Computed values

amorphous Zr90Hf10 oxynitride with 9% N was studied in r2SCAN (remark: a learned potential made the glass), where its static dielectric constant equals 23.163.